Computed values

r²SCAN+rVV10 predicts that SnP₂Se₃S₃ in R3 has an elastic stiffness C15 of 2.5 GPa. r²SCAN gives NiRb₂Se₂ in Immm a mass density of 4.58 g/cm³, a decomposition energy ΔEd (compound minus competing phases) of 14 meV atom⁻¹ and a cohesion energy of 3.18 eV per atom. r²SCAN + SOC predicts that conduction-band electrons in CdHg₂Te₂S in Cmc2₁ (remark: The undoped crystal's own electrons and holes change the coefficient by 10 μV/K or more up to 10¹⁸ per cm³ at 600 K and up to 10¹⁹ at 900 K, and the second set's often at heavier doping and lower temperature too. Those values hang on the gap, and on giving electrons and holes the same relaxation time. r2SCAN usually makes a gap too narrow. HSE06 gives these bands a gap of 0.47 eV) has a maximum S²σ/τ at room temperature for abs(S) ≥ 100 μV/K of 0.49 ×10¹⁰ W/(m K² s), a maximum S²σ/τ at 600 K for abs(S) ≥ 100 μV/K of 1.7 ×10¹⁰ W/(m K² s) and a maximum S²σ/τ at 900 K for abs(S) ≥ 100 μV/K of 3.5 ×10¹⁰ W/(m K² s). r²SCAN predicts that Ti4GeSi7 in I212121 has an average QTAIM atomic volume of Ti of 9.8 Å3, an average QTAIM atomic volume of Ge of 17.0 Å3 and an average QTAIM atomic volume of Si of 16.3 Å3. r²SCAN gives SnCaB₂S₆ in R3̄ an elastic stiffness C15 of -6.3 GPa. DD-r²SCANH predicts that RuSbS in P2₁/c has a calculated lowest direct band-gap energy E_dir of 1.516 eV. OFR2 gives HoIr in Pm-3m (remark: 4f moments left out) a net spin moment of 0.00 Bohr magnetons per atom. r²SCAN predicts that a Sn₁₅MoGe₁₆Si₃₁N(010) slab in P1 has a γ_surf of 1.01 J/m².